Calculated properties

[r2SCAN+U] FeYBa2O5 (Cmc2_1): electron DOS mass m_de = 11 m_e, effective conduction band density of states (300 K) = 9.4e+20 cm⁻³, energy of the next same-spin conduction band above the lowest conduction band = 0.00 eV, effective mass (holes) = 13 m_e, hole DOS effective mass = 12 m_e, effective density of states for holes at T = 300 K = 1.1e+21 cm⁻³
[r2SCAN+rVV10] C18H9BBrF2N3 (P-1): electron DOS mass m_de = 6.7 m_e, effective conduction band density of states (300 K) = 4.4e+20 cm⁻³, energy separation between the two lowest conduction bands = 0.05 eV, effective mass (holes) = 3.3 m_e, hole DOS effective mass = 6.1 m_e, effective density of states for holes at T = 300 K = 3.8e+20 cm⁻³
[r2SCAN+rVV10] Rb2NaAgBr4 (Imma): electron DOS mass m_de = 0.34 m_e, effective conduction band density of states (300 K) = 5e+18 cm⁻³, energy separation between the two lowest conduction bands = 1.35 eV, effective mass (holes) = 2.3 m_e, hole DOS effective mass = 4.4 m_e, effective density of states for holes at T = 300 K = 2.3e+20 cm⁻³
[r2SCAN+rVV10] Ga2PdI8 (C2/m): electron DOS mass m_de = 6.7 m_e, effective conduction band density of states (300 K) = 4.4e+20 cm⁻³, energy separation between the two lowest conduction bands = 1.18 eV, effective mass (holes) = 1.4 m_e, hole DOS effective mass = 2.7 m_e, effective density of states for holes at T = 300 K = 1.1e+20 cm⁻³
[r²SCAN] IrTlNa2F8 (Cmmm): electron DOS mass m_de = 2.5 m_e, effective conduction band density of states (300 K) = 9.9e+19 cm⁻³, energy separation between the two lowest conduction bands = 2.00 eV, hole DOS effective mass = 32 m_e, effective density of states for holes at T = 300 K = 4.6e+21 cm⁻³, E(VB) − E(VB−1) = 0.08 eV
[r2SCAN+U] U3InRb4O12 (I4/mmm): electron DOS mass m_de = 19 m_e, effective conduction band density of states (300 K) = 2e+21 cm⁻³, energy of the next same-spin conduction band above the lowest conduction band = 0.00 eV, energy offset to the CBM of the other spin channel = 0.02 eV, hole DOS effective mass = 13 m_e, effective density of states for holes at T = 300 K = 1.2e+21 cm⁻³
[r2SCAN+U] 6H-cesium manganese fluoride: electron DOS mass m_de = 0.47 m_e, effective conduction band density of states (300 K) = 8e+18 cm⁻³, energy of the next same-spin conduction band above the lowest conduction band = 0.57 eV, hole DOS effective mass = 37 m_e, effective density of states for holes at T = 300 K = 5.6e+21 cm⁻³, VB1–VB2 splitting in the spin channel of the VBM = 0.00 eV
[r2SCAN+rVV10] In2Ag2Te3Se (C2): electron DOS mass m_de = 0.068 m_e, effective conduction band density of states (300 K) = 4.4e+17 cm⁻³, energy separation between the two lowest conduction bands = 1.75 eV, effective mass (holes) = 0.49 m_e, hole DOS effective mass = 0.59 m_e, effective density of states for holes at T = 300 K = 1.1e+19 cm⁻³
[r²SCAN] Be2CaRb2S4 (C2/m): electron DOS mass m_de = 1.1 m_e, effective conduction band density of states (300 K) = 2.9e+19 cm⁻³, energy separation between the two lowest conduction bands = 0.24 eV, effective mass (holes) = 1.1 m_e, hole DOS effective mass = 3.3 m_e, effective density of states for holes at T = 300 K = 1.5e+20 cm⁻³
[r²SCAN] MnBaS3 (Pnma): electron DOS mass m_de = 2.9 m_e, effective conduction band density of states (300 K) = 1.2e+20 cm⁻³, energy of the next same-spin conduction band above the lowest conduction band = 0.00 eV, effective mass (holes) = 1.1 m_e, hole DOS effective mass = 1.2 m_e, effective density of states for holes at T = 300 K = 3.3e+19 cm⁻³
[r2SCAN+U] MnNaKO2 (Cccm): electron DOS mass m_de = 0.41 m_e, effective conduction band density of states (300 K) = 6.7e+18 cm⁻³, energy of the next same-spin conduction band above the lowest conduction band = 2.28 eV, effective mass (holes) = 16 m_e, hole DOS effective mass = 19 m_e, effective density of states for holes at T = 300 K = 2.1e+21 cm⁻³
[r2SCAN+rVV10] Sr2BaCs3Br9 (P-3m1): electron DOS mass m_de = 0.41 m_e, effective conduction band density of states (300 K) = 6.5e+18 cm⁻³, energy separation between the two lowest conduction bands = 0.69 eV, effective mass (holes) = 2.6 m_e, hole DOS effective mass = 7.6 m_e, effective density of states for holes at T = 300 K = 5.2e+20 cm⁻³